formula	space group	functional	result
C5H6N4	P-1	r²SCAN+rVV10	C24 0.1 GPa; C25 2.7 GPa; C26 0.4 GPa; C34 -7.7 GPa; C35 -3.7 GPa; C36 -0.2 GPa
HfCuAuZn	F-43m	r2SCAN	C11 161 GPa; C12 144 GPa; C44 53.7 GPa
HfRh2Pd	P4/mmm	PET-OMAD-S (machine-learned potential)	compression modulus 220 GPa
Cs3Y3PuO8	R-3m	r2SCAN	cell volume per atom 19.7 Å3/atom